Computed values

Ba3 Ga1 N3 (Cmcm) was studied in DFT (r2SCAN), where its density equals 5.71 g/cm³, its decomposition energy ΔEd (compound minus competing phases) equals 62 meV per atom and its atomization energy per atom equals 3.97 eV/atom.
When Cr2 Se3 (M (monoclinic, I2/m), C2/m) is measured, the density is 5.8 g/cm³. When Cr2 Se3 (phase not stated) is measured, the cohesive energy is 3.47 eV per atom (heats of formation). Within DFT (r2SCAN), Cr2 Se3 (P-31c) is found to have a density of 5.53 g/cm³, a decomposition energy ΔEd (compound minus competing phases) of -26 meV per atom, an atomization energy per atom of 3.75 eV/atom and a D(EF) of 0.03 per eV per atom.
amorphous Ta-La-O (cation ratio Ta:La = 88:12) was studied in r²SCAN+rVV10 (remark: a learned potential made the glass), where its density equals 7.33 g/cm³.
Within hybrid DFT (HSE06), Ca1 Se4 Si1 Tl2 (I-42m) is found to have a density of 5.738 g/cm³, a mean distance to the closest neighbouring atom of 2.617 Å, a unit cell dimension a of 8.048 Å, a length of lattice vector c of 7.084 Å and a Ca-site bond length averaged over the 4 nearest neighbours of 2.871 Å.
Within DFT (r2SCAN), FeCo11 (P-3m1) is found to have a density of 8.93 g/cm³, an atomization energy per atom of 4.73 eV/atom and a D(EF) of 0.59 per eV per atom.
Cd2 Hg3 S4 Se1 (Imm2) was studied in hybrid DFT (HSE06), where its density equals 6.469 g/cm³, its mean distance to the closest neighbouring atom equals 2.572 Å, its unit cell dimension a equals 4.220 Å, its b-axis lattice constant equals 4.220 Å, its length of lattice vector c equals 29.80 Å and its Cd-site bond length averaged over the 4 nearest neighbours equals 2.579 Å.
Within r²SCAN+rVV10, Sr2LaY2Se4I2 (I4mm) is found to have a density of 5.24 g/cm³, a decomposition energy ΔEd (compound minus competing phases) of 106 meV per atom, an atomization energy per atom of 4.79 eV/atom and a D(EF) of 0.33 per eV per atom.
LaAuZnP2 (P3m1) was studied in DFT (r2SCAN), where its density equals 7.382 g/cm³, its mean distance to the closest neighbouring atom equals 2.592 Å, its unit cell dimension a equals 4.189 Å, its length of lattice vector c equals 6.857 Å and its mean first-shell distance at the P site equals 2.674 Å.
Within r²SCAN+rVV10, amorphous Sn69W17Ga14 oxide (remark: a learned potential made the glass) is found to have a density of 6.468 g/cm³, a Young's modulus of 111.768 GPa, an average cation CN of 5.613, an average bond length of 2.012 Å and a formation energy relative to the pure elements of -1.857 eV/atom.
As2 Hf1 O5 (C2/c) was studied in DFT (r2SCAN), where its density equals 5.91 g/cm³, its decomposition energy ΔEd (compound minus competing phases) equals 39 meV per atom and its atomization energy per atom equals 5.47 eV/atom.
Within DFT (r2SCAN), W-B glass (36 at.% B, balance W) (remark: a learned potential made the glass) is found to have a density of 16.0 g/cm³.
Cs1 N4 Ta1 W1 (P31m) was studied in r²SCAN+rVV10, where its density equals 6.59 g/cm³ and its atomization energy per atom equals 6.10 eV/atom.
amorphous Si20.7Ta13.8O45.2N20.3 was studied in a learned potential, where its density equals 4.746 g/cm³, its total atomic number density equals 70.034 atoms/nm³ and its average cation coordination equals 4.436.
Within DFT (r2SCAN), Hf1 Mn1 Ru2 (P4/mmm) is found to have a density of 11.87 g/cm³, a mean distance to the closest neighbouring atom of 2.705 Å, a unit cell dimension a of 4.376 Å, a length of lattice vector c of 3.182 Å and a Hf-site bond length averaged over the 14 nearest neighbours of 2.885 Å.
amorphous Se-Ge-In (40 at.% Ge and 14 at.% In, balance Se) was studied in r²SCAN+rVV10 (remark: a learned potential made the glass), where its density equals 5.191 g/cm³, its Young's modulus equals 39.147 GPa, its mean coordination number (MCN) equals 3.260, its average bond length equals 2.572 Å and its formation energy relative to the pure elements equals -0.214 eV/atom.
Within DFT (r2SCAN), Co1 Pd2 Te4 (C2/m) is found to have a density of 8.27 g/cm³.
Within r²SCAN+rVV10, Bi5 Ni2 Sc1 Y2 (P3m1) is found to have a density of 8.92 g/cm³, a decomposition energy ΔEd (compound minus competing phases) of 34 meV per atom, an atomization energy per atom of 4.18 eV/atom and a D(EF) of 0.19 per eV per atom.
Within r²SCAN+rVV10, amorphous Ge36As25Te39 (remark: a learned potential made the glass) is found to have a density of 5.265 g/cm³, a Young's modulus of 28.296 GPa, a mean coordination number (MCN) of 3.020, an average bond length of 2.606 Å and a formation energy relative to the pure elements of 0.075 eV/atom.
amorphous Bi58Nb42 oxide was studied in r²SCAN+rVV10 (remark: a learned potential made the glass), where its density equals 6.89 g/cm³.
Within r²SCAN+rVV10, SnTeSe (Pnma) is found to have a density of 5.65 g/cm³.
Within DFT (r2SCAN), Nb1 Ni3 (P63/mmc) is found to have a density of 9.282 g/cm³, a mean distance to the closest neighbouring atom of 2.498 Å, a unit cell dimension a of 5.091 Å, a length of lattice vector c of 4.288 Å and a shortest interatomic distance involving Ni of 2.482 Å.
S7 V4 (P21/m) was studied in DFT (r2SCAN), where its density equals 2.62 g/cm³, its decomposition energy ΔEd (compound minus competing phases) equals 34 meV per atom, its atomization energy per atom equals 4.68 eV/atom and its D(EF) equals 0.18 per eV per atom.
When O3 Sc2 (cubic, Ia-3) is measured, the density is 3860 kg/m³. O3 Sc2 (Pbcn) was studied in hybrid DFT (HSE06), where its density equals 4.071 g/cm³, its mean distance to the closest neighbouring atom equals 2.064 Å, its unit cell dimension a equals 7.727 Å, its b-axis lattice constant equals 5.324 Å, its length of lattice vector c equals 5.469 Å and its shortest interatomic distance involving Sc equals 2.060 Å.
In experiments on Sn (A5, I41/amd), the density is 7.3 g/cm³ (298 K). Within DFT (r2SCAN), Sn (C2/m) is found to have a density of 5.354 g/cm³, a mean distance to the closest neighbouring atom of 2.830 Å, a unit cell dimension a of 16.66 Å, a b-axis lattice constant of 4.660 Å, a length of lattice vector c of 7.644 Å and a β angle of the conventional unit cell of 96.84 °.